r2SCAN predicts that BaSc3(BO3)4 (R32) has a heat capacity at constant volume (50 K) of 46 J/(mol K), a heat capacity at constant volume (100 K) of 138 J/(mol K), a heat capacity at constant volume (200 K) of 260 J/(mol K), a heat capacity at constant volume (298 K) of 330 J/(mol K), a heat capacity at constant volume (600 K) of 430 J/(mol K) and a heat capacity at constant volume (1000 K) of 470 J/(mol K).
r2SCAN predicts that Pd$_2$RhSc$_3$Sn$_3$ (P$\bar{6}$2m) has an E$_{hull}$ of 0.0 meV atom⁻¹, an atomization energy per atom of 4.86 eV/atom, a N(E$_F$) of 0.29 per eV per atom, a band-structure Sommerfeld coefficient γ$_{band}$ of 6.21 mJ/(mol K²), a calculated density of 7.79 g/cm³ and an E$_{form}$ (SOC) of -0.915 eV/atom.